DFT results

HSE06 predicts that Rb2RuO4 [Pnma] has a size of the largest magnetic moment inside any ruthenium atomic sphere of 0.82 μB and a size of the largest magnetic moment inside any oxygen atomic sphere of 0.18 μB.

r2SCAN+SOC gives monoclinic SrBa5Te6 [C2/m, #12] an undoped electrical conductivity over relaxation time at 900 K of 0.00023 ×10¹⁸ per Ω m s.

HSE06+SOC gives negative charge carriers (e⁻) in tetragonal gallium tantalate [I4_1md, #109] a Seebeck coefficient α for a doping density of 1e+18/cm³ at 600 K of -588 μV K⁻¹, a Seebeck coefficient α for a doping density of 1e+19/cm³ at 600 K of -391 μV K⁻¹, a Seebeck coefficient α for a doping density of 1e+20/cm³ at 600 K of -201 μV K⁻¹ and a Seebeck coefficient α for a doping density of 1e+21/cm³ at 600 K of -64 μV K⁻¹.

r2SCAN with HSE06 band edges gives the In_i defect in monoclinic InTaP2O12S [Cc, #9] (remark: further charges may be stable) an ε(+3/+1) − E_v of 1.67 eV and an E_c − ε(+3/+1) of 3.37 eV.

r2SCAN+rVV10 gives orthorhombic SnRb2P2 [Ibam, #72] a ΔE(VB1–VB2) of 0.29 eV.

r²SCAN gives monoclinic RuTa5 [C2/m, #12] (uniaxially strained by +3% along [010], zero transverse strain) (remark: without LO-TO splitting) an ω_max(Γ) of 197 cm-1.

r2SCAN+SOC predicts that InGa3As4 [P-43m] has a split-off energy Δ_so of 0.34 eV, a spin splitting ΔE_VB of 0.00 meV and a spin-orbit-induced spin splitting in the conduction band of 0.00 meV.

r²SCAN gives tetragonal Cr3B2 [P4/mbm, #127] a modulus of elasticity in shear of 217 GPa, a Young's modulus of elasticity of 506 GPa, a Poisson's ratio of 0.17, a D_calc of 6.64 g/cc, an incompressibility K of 252 GPa and an elastic anisotropy index Aᵁ of 0.03. When Cr3B2 (phase not stated) is measured, the density is 6.14 g/cm³ (288 K).

r2SCAN+rVV10 predicts that CsEuAsS3 [P21/c] (at 300 K) has a third- to second-order force ratio F_3/F_2 in percent at classical thermal displacements of 23, a 4ph percentage of the scattering rate of heat-carrying modes of 26 and an off-diagonal contribution to lattice thermal conductivity in percent of 36.

r2SCAN+U+rVV10 gives Na3MnIn3Cl8 [R-3m] a convex hull distance ΔE_hull of 51 meV/atom and a D_calc of 3.10 g/cc.

r²SCAN predicts that orthorhombic PdNi3Cr3 [Pbcm, #57] has a D_calc of 8.51 g/cc, a decomposition energy (negative if stable) of 79 meV/atom, a crystal binding energy relative to isolated atoms of 4.04 eV atom⁻¹ and an electronic density of states at the Fermi level N(E_F) of 0.74 per eV per atom.

HSE06 gives orthorhombic Sc2SeS2 [Immm, #71] a theoretical bandgap energy of 2.13 eV.

HSE06 gives the Y_Ag^{0} defect in hexagonal Ag6Y2Ca [P6/mmm, #191] (27-site supercell, all Δμ = 0 relative to the elemental phases) (remark: doubtful: it includes the strain energy of another functional's geometry) a formation enthalpy of 1.09 eV.

r²SCAN gives Zr3Fe3CuGe2 [P-62m] (remark: metallic, and in good metals electrons carry most of the heat) a Pugh ratio (K/G) of 1.87, a longitudinal elastic wave velocity (v_l) of 5.63 km/s, a shear wave velocity of 3.15 km/s, an average sound speed v_avg of 3.50 km/s, a Debye temperature θ_D of 412 K and a minimum lattice thermal conductivity of 1.0 W m⁻¹ K⁻¹.

GGA-PBEsol predicts that tetragonal Pd4TiW [P4/mmm, #123] has a lowest zone-center optical phonon frequency (negative if imaginary) of 72.67 cm-1, a basal-plane ρ_e-ph at 300 K of 13.82 micro-ohm cm, a phonon-limited electrical resistivity ρ_c at 300 K of 39.72 micro-ohm cm, an electron-phonon coupling strength λ of 0.422 and an electronic MFP λ_e (T = 300 K) of 6.212 nm.

GGA-PBEsol predicts that Ti2ZnSn [I4/mmm] has a lowest zone-center optical phonon frequency (negative if imaginary) of 153.1 cm-1, a basal-plane ρ_e-ph at 300 K of 16.14 micro-ohm cm, a phonon-limited electrical resistivity ρ_c at 300 K of 35.28 micro-ohm cm, an electron-phonon coupling strength λ of 0.286 and an electronic MFP λ_e (T = 300 K) of 6.531 nm.